Computed values

compound & symmetry & functional & hole–LO-phonon Fröhlich coupling α$_{h}$ & E$_{b}$ (hole polaron) [meV] & polaronic hole mass [m₀] & mean LO phonon frequency ω$_{LO}$ [meV] \\
\hline
Ba4NiO6 & R-3c & r2SCAN+U & 3.12 & 145 & 2.8 & 45 \\